[GGA-PBEsol] In2GaAlP4 (space group Cm): cell volume = 362.8 Å³, number of atoms in the cell = 16
[HSEsol] tetragonal TiZr4 (space group I4/m): cell volume V (10 atoms) = 214.8 Å³
[r²SCAN] orthorhombic AlAsO4 (aluminium arsenate) (space group Pbcn): conventional cell volume (24 atoms) = 208.1 Å³
[GGA-PBEsol] rhombohedral AlInS2 (space group R-3m): cell volume V (hexagonal axes) = 238.0 Å³, number of formula units Z = 3
[PET-MAD-S 1.6 (machine-learned potential)] La3Ir8Ag (space group R3m): unit cell volume (hexagonal axes, 36 atoms) = 672.3 Å³
[r2SCAN+rVV10] monoclinic Mn(SeO3)2 (manganese(IV) selenite) (space group P21/c): unit cell volume = 243.0 Å³, number of formula units Z = 2
[rVV10] BaSbTe2F (space group P21/c): cell volume V = 645.2 Å³, number of formula units Z = 4, volume per atom = 32.26 Å³
[r²SCAN] cubic ScRh3C (space group Pm-3m): volume of the unit cell (Z = 1) = 67.40 Å³, volume per atom = 13.48 Å³
[PET-OMAD-S (machine-learned potential)] InSb (space group Immm): unit cell volume (4 atoms) = 106.5 Å³
[PET-OMAD-S (machine-learned potential)] monoclinic ZnAlInS2Te2 (space group C2): volume of the conventional unit cell (Z = 2) = 375.8 Å³
[GFN1-xTB (tight binding)] monoclinic TaSi4C5 (space group Cm): conventional cell volume = 236.0 Å³, number of formula units Z = 2, volume per atom = 11.80 Å³
[r²SCAN] trigonal Sc4YBN6 (space group P3m1): unit cell volume = 165.5 Å³, number of formula units Z = 1
[r²SCAN] orthorhombic Hf2ZrCo3Zn3In3 (space group Imm2): volume of the conventional unit cell (24 atoms) = 382.9 Å³
[GGA-PBEsol] cubic Au3Cd (space group Fm-3m): volume of the unit cell (16 atoms) = 282.1 Å³
[r2SCAN+rVV10] trigonal K3LuV2O8 (space group P-3m1): unit cell volume = 218.5 Å³, number of atoms in the cell = 14, volume per atom = 15.61 Å³
[vdW-DF3-opt1] monoclinic LaSn (space group P21/m): unit cell volume (4 atoms) = 124.2 Å³
[PET-OMAD-S+D3(BJ) (machine-learned potential)] InSbSSe2 (space group P3m1): unit-cell volume = 117.3 Å³, number of atoms in the cell = 5
[r²SCAN] Y2CuSn6 (space group Cmmm): volume of the conventional unit cell = 444.6 Å³, number of atoms in the cell = 18, volume per atom = 24.70 Å³
[GGA-PBEsol] orthorhombic SrAl2GaGe (space group Imm2): unit-cell volume = 214.7 Å³, number of atoms in the cell = 10, volume per atom = 21.47 Å³
[r²SCAN] SrCaU2O8 (space group P2/m): unit-cell volume = 158.9 Å³, number of atoms in the cell = 12
[r²SCAN] ThCl4 (space group I41/amd): cell volume = 554.4 Å³, number of atoms in the cell = 20
[GGA-PBEsol] Zr8C4N3 (space group C2/m): unit cell volume (30 atoms) = 394.5 Å³
[r2SCAN+rVV10] tetragonal NaZn2GaSe4 (space group I-42m): unit cell volume = 388.6 Å³, number of atoms in the cell = 16
[rVV10] rhombohedral CB4Cl6O (space group R3m): cell volume (hexagonal axes) = 748.7 Å³, number of formula units Z = 3
[MACE-MPA-0 (machine-learned potential)] V2MnGa (space group Ama2): unit cell volume = 208.9 Å³, number of atoms in the cell = 16
[r²SCAN] hexagonal Tl2Nb3HS6 (space group P63/mcm): unit cell volume (24 atoms) = 488.6 Å³
[optB86b-vdW] TeIBr (space group P21/c): unit-cell volume (Z = 4) = 483.0 Å³
[r²SCAN] face-centered cubic platinum: unit cell volume (4 atoms) = 61.32 Å³
[r²SCAN] monoclinic Ru5Rh (space group Cm): cell volume = 162.2 Å³, number of formula units Z = 2, volume per atom = 13.52 Å³
[PET-OMat-S (machine-learned potential)] tetragonal Zr4AuZn3 (space group P4/mmm): cell volume V = 151.6 Å³, number of atoms in the cell = 8
[PET-MAD-S 1.6 (machine-learned potential)] tetragonal B7N4P3 (space group I-4m2): unit cell volume (Z = 2) = 227.3 Å³, volume per atom = 8.116 Å³
[GGA-PBEsol] orthorhombic SnPb2Se2Te (space group Immm): volume of the unit cell (12 atoms) = 350.7 Å³